| compound | symmetry | case | theory | remark | result |
|---|---|---|---|---|---|
| beta-WB | - | ε_[010] = -0.8%, uniaxial | LAK | - | mean density of states in a window of roughly ±0.2 eV centred on E_F 0.349 states/eV per atom; mean Fermi velocity ⟨v_F⟩ 7.185 10⁵ m/s |
| Cu2ZrP2 | P-3m1 | on the lattice of Cu2ZrAs2 | HSE12 | - | mean density of states in a window of roughly ±0.2 eV centred on E_F 0.065 states/eV per atom |
| C40 TaGe2 | - | - | r2SCAN | - | mean density of states in a window of roughly ±0.2 eV centred on E_F 0.343 states/eV per atom |
| VCr2CoRh4 | I4/mmm | - | PBEsol | doubtful | mean density of states in a window of roughly ±0.2 eV centred on E_F 1.134 states/eV per atom; electron spin polarization in an energy window around E_F 25.43 %; highest spin magnetic moment among all atomic sites 1.418 μ_B |
| Ti2NbSn | Cmcm | - | r2SCAN+SOC | - | mean density of states in a window of roughly ±0.2 eV centred on E_F 0.847 states/eV per atom |
| SrGa2 | I4_1/amd | - | HSE06 | - | mean density of states in a window of roughly ±0.2 eV centred on E_F 0.478 states/eV per atom |
| Ta2Pd3 | I4/mmm | - | HSE06 | - | mean density of states in a window of roughly ±0.2 eV centred on E_F 0.459 states/eV per atom |
| VTiCN | P4/nmm | - | r2SCAN | - | mean density of states in a window of roughly ±0.2 eV centred on E_F 0.502 states/eV per atom |
| RuAlCo | Pmm2 | - | PBEsol | not the ground state | mean density of states in a window of roughly ±0.2 eV centred on E_F 0.636 states/eV per atom; electron spin polarization in an energy window around E_F 2.84 %; highest spin magnetic moment among all atomic sites 1.001 μ_B |
| Ta8Pd | - | (100)-cut slab, ~10 Å thick, outermost Ta replaced by Ti | PBEsol | - | mean density of states in a window of roughly ±0.2 eV centred on E_F 1.183 states/eV per atom; electron spin polarization in an energy window around E_F 4.62 % |
| CoPt3Ni3 | Imm2 | - | PBEsol | - | mean density of states in a window of roughly ±0.2 eV centred on E_F 1.236 states/eV per atom; electron spin polarization in an energy window around E_F -57.43 %; highest spin magnetic moment among all atomic sites 1.921 μ_B |
| Lu5Se4O | I4/mmm | - | r2SCAN | - | mean density of states in a window of roughly ±0.2 eV centred on E_F 0.392 states/eV per atom |
| Sc4Ag2MgAl | R-3m | +1.5% uniaxial strain along [11-20] | BLYP | - | mean density of states in a window of roughly ±0.2 eV centred on E_F 1.150 states/eV per atom |
| Ir2Si | I4/mmm | constrained to the Pt2Si lattice | MS-B86bl | - | mean density of states in a window of roughly ±0.2 eV centred on E_F 0.833 states/eV per atom; mean Fermi velocity ⟨v_F⟩ 6.533 10⁵ m/s |
| ZrVC | P2_1/m | - | PBEsol | - | mean density of states in a window of roughly ±0.2 eV centred on E_F 0.831 states/eV per atom; Drude ħω_p (rms average over x, y and z) 3.222 eV; direction-averaged ρλ 12.41 10⁻¹⁶ Ω m² |
| MoCoRh5Ge | Pmmm | - | HSEsol | - | mean density of states in a window of roughly ±0.2 eV centred on E_F 0.415 states/eV per atom |